Simulation summary

SbF₅ (space group No. 87) by rev-vdW-DF2 => cell volume (Z = 2) 167.4 Å³
La₂YGa₃Al₂O₁₂ (space group No. 142) by r²SCAN => cell volume 1912 Å³, number of formula units Z 8
Ir2MoO7 (space group P42/mmc) by r2SCAN+rVV10 => cell volume 250.6 Å³, number of formula units Z 2
ZnTe by Stillinger-Weber (force field) => cell volume 227.1 Å³, number of atoms in the cell 8, volume per atom 28.39 Å³
Cu4Ag2Al9 (space group P-1) by PET-MAD-S 1.6 (machine-learned potential) => cell volume 220.8 Å³, number of atoms in the cell 15
CuGaMoO5 (space group P-1) by r²SCAN => cell volume 375.4 Å³, number of atoms in the cell 32
TiAuZnAl (space group Pmmm) by MS2 => cell volume (4 atoms) 61.82 Å³
YFe₂Ga₂C (space group No. 123) by SOGGA => cell volume (Z = 1) 78.68 Å³
TiNbCN (space group No. 123) by GGA-PBEsol => cell volume 40.78 Å³, number of atoms in the cell 4, volume per atom 10.19 Å³
In₅PAs₂Sb₂ (space group No. 160) by GGA-PBE => cell volume (hexagonal axes) 947.0 Å³, number of formula units Z 3
Li9NO3 (space group Pm-3m) by HSE => cell volume (13 atoms) 105.2 Å³, volume per atom 8.090 Å³
La3PbO (space group Pm-3m) by r²SCAN => cell volume (Z = 1) 131.2 Å³